Simulation summary

With r2SCAN+rVV10, we obtain for glassy (Hf<sub>0.47</sub>Zr<sub>0.4</sub>Ti<sub>0.13</sub>)O<sub>2</sub> (remark: a learned potential made the glass) a dens. of 7.439 g/cc, a Young's modulus E of 152.403 GPa, a mean cation coordination number of 6.565, an average nearest-neighbor bond length of 2.106 Å and an energy of formation from the elements of -3.657 eV/atom. Calculations on tetragonal NbV<sub>2</sub>P (space group No. 86) with r²SCAN yield a crystallographic density D<sub>x</sub> of 6.65 g/cc, an energy relative to competing phases of 97 meV/atom, an atomization energy per atom of 5.48 eV/atom and a total density of states (TDOS) at E<sub>F</sub> of 0.60 per eV per atom. With r²SCAN, we obtain for monoclinic GaAl<sub>3</sub>O<sub>6</sub> (space group No. 8) a crystallographic density D<sub>x</sub> of 4.26 g/cc, an energy relative to competing phases of 19 meV/atom and an atomization energy per atom of 6.04 eV/atom. Calculations on tetragonal SrNi<sub>2</sub>As<sub>2</sub> (space group No. 139) with r²SCAN yield a crystallographic density D<sub>x</sub> of 6.46 g/cc, an energy relative to competing phases of -10 meV/atom, an atomization energy per atom of 4.10 eV/atom and a total density of states (TDOS) at E<sub>F</sub> of 0.63 per eV per atom.